First-principles data

HSE06+D3 run on GeI3 [R-3, rhombohedral], external pressure of 2 GPa finished: lattice constant a = 6.949 angstrom, cell length c = 21.59 angstrom, D_calc = 5.003 g/cm³, average distance from each atom to its closest neighbor = 2.478 angstrom, minimum first-shell coordination distance d_min of I = 2.498 angstrom, largest I–ligand distance in the first coordination shell = 2.498 angstrom
DFT-r2SCAN run on YMg3Au2 [Pmc21] finished: ρλ product along the least favorable axis = 25.1 ×10⁻¹⁶ Ω m²
PBEsol, Reuss's bound at 300 K, on the crystal relaxed again in that run on BaMgF4 [Cmc21] finished: B_0 = 55 GPa [observed: bulk modulus 60.65 GPa (orthorhombic, 293 K, adiabatic, Hill average of measured single-crystal constants, ultrasonic pulse)]
DFT-r2SCAN run on Bi3O2F5 [Pnma] finished: effective mass of electrons in the layer plane = 0.88 m0, m*_DOS (electrons) = 0.78 m0, conduction-band effective DOS at 300 K = 1.7e+19 cm⁻³, energy distance from the lowest conduction band to the next = 0.21 eV, valence-band hole effective mass = 11 m0, intralayer hole effective mass = 8.3 m0